1. hexagonal Y2InN in P63/mmc, #194: DFT-PBEsol (remark: without LO-TO splitting) ω_max(Γ) 383 cm⁻¹
2. monoclinic MoAl4 in Cm, #8, aluminum-site germanium (Ge_Al) (site 1 of 7), 1 of 24 replaced: DFT-r2SCAN ΔE_sub 0.4 eV
3. trigonal Ba3Zr2SnO9 in P-3m1, #164: DFT-PBEsol lowest ω_opt(Γ) (< 0 if imaginary) 87.85 cm⁻¹, average high-frequency dielectric constant 4.769, direction-averaged lattice contribution to the thermal conductivity at 300 K 4.599 W/m·K, lattice contribution to the thermal conductivity normal to the c axis at 300 K 4.604 W/m·K, κL,c(300 K) 4.591 W/m·K, mean κ_lat of the monoisotopic crystal at T = 300 K 4.620 W/m·K
4. triclinic CuMn2As2O8 in P-1, #2: DFT-r2SCAN lowest ω_opt(Γ) (< 0 if imaginary) 89.38 cm⁻¹
5. rhombohedral Am6ReO12 in R-3, #148: DFT-r2SCAN magnetization 1.56 T, DOS spin polarization at EF 100 %
6. rhombohedral HfTi2Mo3C6 in R3m, #160: DFT-r2SCAN magnetic moment 0.0 μB/atom
7. Tl2Zn(H2P2O7)2·2H2O in P-1: DFT-r2SCAN CBM effective mass 1.10 m_0
8. AgZrSi2O7 in C2, at 300 K: DFT-r2SCAN single-grain lattice thermal conductivity κl (a axis, 100 nm grain) 1.9 W/m·K, single-grain lattice thermal conductivity κl (b axis, 100 nm grain) 1.7 W/m·K, intragrain lattice thermal conductivity along c for a grain size of 100 nm 2.0 W/m·K